Simulation summary

r2SCAN0 gives hexagonal Hf5Sn3 (P63/mcm) a unit cell volume (16 atoms) of 347.2 Å³.
MACE-MPA-0 (machine-learned potential) predicts that R8 tin (remark: doubtful) has a conventional cell volume (hexagonal axes, 24 atoms) of 784.7 Å³.
r2SCAN+rVV10 gives monoclinic potassium hexabromostannate a unit-cell volume (Z = 2) of 575.6 Å³.
r2SCAN meta-GGA gives tetragonal YNiBi (P42/mmc) a conventional cell volume (12 atoms) of 271.0 Å³.
HSE06+D3 predicts that double perovskite Cs2AgAsCl6 (Fm-3m) has a unit cell volume (Z = 4) of 1104 Å³ and a volume per atom of 27.59 Å³.
r2SCAN meta-GGA predicts that triclinic Hf7ZrO16 (P-1) has a unit cell volume (48 atoms) of 555.4 Å³ and a volume per atom of 11.57 Å³.
r2SCAN meta-GGA predicts that CsInO2 (I-42d) has a unit cell volume of 336.3 Å³ and a number of formula units Z of 4.
r2SCAN meta-GGA gives Hf4O (Pm-3m) a cell volume of 90.66 Å³ and a number of atoms in the cell of 5.